First-principles data

[PBE] GeTeO₄ (Cmmm, no. 65): unit cell volume (Z = 2) = 146.4 Å³
[LDA] Cu2Al2Te3Se (C2): volume of the conventional unit cell = 399.4 Å³, number of formula units Z = 2, volume per atom = 24.96 Å³